Simulation summary

- a-O66.67Te33.33, lithium interstitial defect (Li_i): hybrid DFT (HSE06) (remark: this method failed its lab check; a learned potential made the glass; the carrier often lies away from the defect) site-to-site standard deviation of the ε(+1/0) transition level relative to the valence band maximum 0.26 eV
- a-Al42.86O42.86N14.29, nitrogen interstitial (N_i): hybrid DFT (HSE06) (remark: this method failed its lab check in oxides; a learned potential made the glass) site-to-site standard deviation of the ε(+1/0) transition level relative to the valence band maximum 0.55 eV, site-to-site standard deviation of the ε(0/-1) transition level relative to the valence band maximum 0.28 eV, site-to-site standard deviation of the ε(-1/-2) transition level relative to the valence band maximum 0.77 eV, site-to-site standard deviation of the ε(-2/-3) transition level relative to the valence band maximum 0.33 eV, site-to-site standard deviation of the ε(+1/-1) transition level relative to the valence band maximum 0.31 eV, site-to-site standard deviation of the ε(0/-2) transition level relative to the valence band maximum 0.39 eV
- amorphous Sc2O3, Si on Sc's site: hybrid DFT (HSE06) (remark: this method failed its lab check; a learned potential made the glass; the carrier often lies away from the defect) site-to-site standard deviation of the ε(+1/0) transition level relative to the valence band maximum 0.20 eV, site-to-site standard deviation of the ε(0/-1) transition level relative to the valence band maximum 0.50 eV
- a-In–Ga–Zn–O (14.3 at.% In, 14.3 at.% Ga, 14.3 at.% Zn and 57.1 at.% O), Se substituting for Ga (Se$_{\mathrm{Ga}}$): hybrid DFT (HSE06) (remark: this method failed its lab check; a learned potential made the glass) site-to-site standard deviation of the ε(+2/+1) transition level relative to the valence band maximum 0.27 eV
- a-O63.64Zr18.18Al18.18, lead substituting for aluminum (PbAl): hybrid DFT (HSE06) (remark: this method failed its lab check; a learned potential made the glass) site-to-site standard deviation of the ε(+1/0) transition level relative to the valence band maximum 0.37 eV, site-to-site standard deviation of the ε(0/-1) transition level relative to the valence band maximum 0.39 eV, site-to-site standard deviation of the ε(+1/-1) transition level relative to the valence band maximum 0.29 eV
- amorphous MgAl2O4, interstitial C: hybrid DFT (HSE06) (remark: this method failed its lab check; a learned potential made the glass; often metastable) site-to-site standard deviation of the ε(+1/-2) transition level relative to the valence band maximum 0.31 eV
- amorphous Al2O3, interstitial Li: hybrid DFT (HSE06) (remark: this method failed its lab check; a learned potential made the glass; the carrier often lies away from the defect) site-to-site standard deviation of the ε(+1/0) transition level relative to the valence band maximum 0.33 eV
- a-O55.56Na22.22Si22.22, cerium substituting for silicon (CeSi): hybrid DFT (HSE06) (remark: this method failed its lab check; a learned potential made the glass; HSE06 spreads holes too much in silica; the carrier often lies away from the defect) site-to-site standard deviation of the ε(+1/0) transition level relative to the valence band maximum 0.42 eV